Calculated properties

According to DFT (r2SCAN), the Nb-Co-Ir-Pb compound Nb$_{4}$Co$_{3}$IrPb$_{4}$ in P-43m, #215 has a unit cell volume of 226.4 Å³ and a number of formula units Z of 1.
According to vdW-DF-C09, HgCdSTe in P3m1, #156 has a unit cell volume of 119.8 Å³, a number of atoms in the cell of 4 and a volume per atom of 29.95 Å³.
According to DFT (r2SCAN), the La-Hf-Pd compound LaHfPd$_{6}$ in P4/mmm, #123 has a unit-cell volume of 137.0 Å³ and a number of formula units Z of 1.
At the r2SCAN+rVV10 level, the Cs-Au-Pb compound Cs$_{3}$AuPb$_{4}$ in Pmmn, #59 shows a volume of the unit cell of 697.6 Å³ and a number of formula units Z of 2.
At the vdW-DF-cx level, the strontium magnesium silver silicide SrMgAg$_{2}$Si$_{2}$ in P-3m1, #164 shows a unit cell volume (6 atoms) of 123.6 Å³ and a volume per atom of 20.61 Å³.
At the DFT (r2SCAN) level, Pd$_{2}$SSe in P-4m2, #115 shows a unit cell volume of 81.25 Å³ and a number of atoms in the cell of 4.
According to optB86b-vdW, the lithium tin iodide LiSnI$_{3}$ in R-3, #148 has a volume of the conventional unit cell (hexagonal axes) of 1075 Å³ and a number of atoms in the cell of 30.
According to DFT-LDA, orthorhombic perovskite barium zirconium sulfide has a conventional cell volume of 473.6 Å³, a number of atoms in the cell of 20 and a volume per atom of 23.68 Å³.